{"formula": "La2Pd5Zn2", "sg": "P4/mmm", "xc": "r2SCAN meta-GGA", "volume [Å³ per atom]": 18.9}
{"formula": "BaNi2Al", "sg": "Pmmn", "xc": "r2SCAN meta-GGA", "states at the Fermi level [per eV per atom]": 0.43}
{"formula": "zincblende GaAs", "case": "Mg-O pair (Mg_Ga–O_As)", "xc": "r2SCAN meta-GGA", "lowest energy found relative to the nearest pair (charge 0, 4.7 Å apart) [eV]": 1.10}
{"formula": "MgRuSn4", "sg": "I4/mcm", "xc": "r²SCAN + SOC", "remark": "The undoped crystal's own electrons and holes change the coefficient by 10 μV/K or more up to 10²¹ per cm³ at 300 K, up to 10²¹ at 600 K and up to 10²¹ at 900 K, and the second set's often at heavier doping and lower temperature too. Those values, of which some even have their sign reversed, hang on the overlap, and on giving electrons and holes the same relaxation time. HSE06 gives these bands no gap", "undoped Seebeck coefficient (300 K) [μV/K]": -1, "undoped Seebeck coefficient (600 K) [μV/K]": -2, "undoped Seebeck coefficient (900 K) [μV/K]": -1}
{"formula": "Al3BN4", "sg": "P-43m", "case": "under 6 GPa pressure", "xc": "r2SCAN meta-GGA", "static dielectric constant": 9.3}
{"formula": "BaGe(AsO4)2", "sg": "C2/m", "xc": "r2SCAN meta-GGA", "electron mass (along b) [m_e]": 0.38, "electron mass (at 2° from a) [m_e]": 0.53, "electron mass (at 2° from the normal to the ab plane) [m_e]": 0.58}
{"formula": "Y2VPt3Si4", "sg": "P-4m2", "xc": "r2SCAN meta-GGA", "magnetic moment [μB per atom]": 0.00}
{"formula": "RbTlBa2Cl6", "sg": "R3", "xc": "HSE06 hybrid DFT", "computed smallest direct gap [eV]": 5.709, "hole mass (harmonic mean over directions) [m_e]": 7.010, "shear modulus (Hill average) [GPa]": 5.60, "Young's modulus (Hill average) [GPa]": 15.14, "elastic constant C11 [GPa]": 27.46, "elastic constant C12 [GPa]": 16.78}